DFT results

HSE06 gives tetragonal Rb8Na15AgSb8Se32 in I-4, tetragonal a formation energy from the elements of -0.9 eV/atom.

r2SCAN gives TaW3 in P4/mmm a N(E_F) with SOC of 0.33 per eV per atom and a cohesion energy calculated with SO coupling of 7.67 eV/atom.

r2SCAN+D3(BJ) gives C7H8O2Te in P-1 a lattice parameter a of 7.758 angstrom, a lattice parameter b of 7.978 angstrom, a length of lattice vector c of 8.010 angstrom, a calculated density of 2.194 g/cm³, a nearest-neighbor distance averaged over all atoms of 1.202 angstrom and a shortest O–neighbor distance in the first coordination shell of 1.238 angstrom.

r2SCAN gives orthorhombic Mg3Pd5 in Pbam, orthorhombic a shortest Mg–Pd distance of 2.62 angstrom.

Experimentally, GeO2 (tetragonal, P42/mnm) has a Debye temperature of 870 K. r2SCAN gives tetragonal GeO2 in I-4m2, tetragonal a max. phonon frequency of 969 cm⁻¹, a highest zone-center longitudinal optical phonon frequency of 968 cm⁻¹, an average phonon frequency of 428 cm⁻¹, a Debye temp. (from avg. phonon frequency) of 821 K, a widest phononic band gap of 231 cm⁻¹ and a ZPE of 79.6 meV/atom.

r2SCAN predicts that trigonal Ca4Ta2O9 in P-3c1, trigonal (at a temperature of 300 K) has a frequency at which the normalised accumulated lattice thermal conductivity reaches 50% of 60 cm⁻¹ and a frequency at which the normalised accumulated lattice thermal conductivity reaches 90% of 166 cm⁻¹.

r2SCAN gives orthorhombic Cs2AlF5 in Pmn21, orthorhombic a theoretical direct gap E_g^dir of 6.92 eV.

r2SCAN predicts that hexagonal LuAlO3 in P63/mmc, hexagonal has a volume per atom of 11 Å3/atom.

r2SCAN gives W substituting for Mo (W_Mo) in rhombohedral Mo2CrMn3 in R-3m, rhombohedral (substituted fraction x = 1/8) (remark: doubtful) a lattice parameter a of 4.893 angstrom, a length of lattice vector c of 11.46 angstrom, an average bond length at the dopant site (16 nearest neighbors) of 2.855 angstrom and a relative change in volume per atom of 7.129 %.

r2SCAN+rVV10 gives tetragonal Rb2TlRuCl6 in I4/m, tetragonal a formation energy from the elements of -1.5 eV/atom.

SevenNet-0 (machine-learned potential) gives tetragonal Ni4CoAl5 in P4/mmm, tetragonal (remark: without LO-TO splitting) a top zone-centre optical mode of 313 cm⁻¹.

r2SCAN with spin–orbit coupling predicts that holes in KC3O3 in Fddd (remark: The undoped crystal's own electrons and holes change the coefficient by 10 μV/K or more up to 10¹⁸ per cm³ at 900 K, and the second set's often at heavier doping and lower temperature too. Those values hang on the gap, and on giving electrons and holes the same relaxation time. r2SCAN usually makes a gap too narrow. HSE06 gives these bands a gap of 1.79 eV; The holes are so heavy that they may hop rather than move in bands, which the calculation assumes) has a maximum PF/τ at 300 K of 7.9 ×10¹⁰ W/(m K² s), a maximum PF/τ at 600 K of 8.5 ×10¹⁰ W/(m K² s) and a maximum PF/τ at 900 K of 8.4 ×10¹⁰ W/(m K² s).

r2SCAN with HSE06 band edges gives an In vacancy (V_In) in CuPt-ordered InGaP2 in R3m, rhombohedral (under the most favorable growth conditions for the defect) a formation energy at the VBM for charge state +1 of 1.43 eV, a formation energy at the VBM for charge state 0 of 2.57 eV, a formation energy at the VBM for charge state -2 of 4.55 eV and a formation energy at the VBM for charge state -3 of 5.69 eV.

r2SCAN with HSE06 band edges predicts that the Ir3Cr/amorphous HfO2 interface (remark: a learned potential made the glass; doubtful) has a hole Schottky barrier of 3.28 eV.

Measurements on BaSnP2O8 (C2/m) find an optical gap of 3.65 eV (UV absorption edge, UV-Vis absorption). HSE06 predicts that BaSnP2O8 in C2/m has a theoretical bandgap energy of 6.0 eV.

r2SCAN gives rhombohedral Zr2RhAl3 in R-3m, rhombohedral a small-sphere absorption in water over the 400–700 nm range of 19 μm²/μm³ and a small-sphere absorption in water over the 700–1350 nm range of 4.8 μm²/μm³.